formula; space group; system; functional; remark; result
MoP2(010) [Cmc21]/ZrO2(100) [Pca21] contact; -; -; r2SCAN+rVV10 with HSE06 band edges; this method failed a lab check: a barrier's change between two metals on one substrate; "n-type barrier height 0.89 eV; p-type barrier height 4.61 eV"
Ti2W13Mn; R-3m; double counting: fixed, bands: pbesol, kelvin: 600; PBEsol+DMFT at 600 K with a fixed double counting; -; magnetic-ion PDOS normalized to the total DOS at the poorer DMFT gap edge (0 when the gap is absent or determined by a wide band) 0.00 %
SrCuZn2Al; Imm2; -; r2SCAN; -; "copper 3d occupation number per atom 9.8; mean energy of the filled copper 3d states measured from the Fermi level -3.15 eV; zinc 3d occupation number per atom 10; mean energy of the filled zinc 3d states measured from the Fermi level -7.36 eV; aluminum 3p occupation number per atom 3.2; mean energy of the filled aluminum 3p states measured from the Fermi level -2.42 eV"
baddeleyite-type HfO2; -; Ca_{Hf}-Sc_{Hf} associate; HSE06; "the host may rearrange around Ca_Hf–Sc_Hf(0); the host may rearrange around Ca_Hf(0); the host may rearrange around Sc_Hf(+1)"; binding energy Eb for Fermi level at the host's own trapped hole's level (> 0 is attractive) 0.67 eV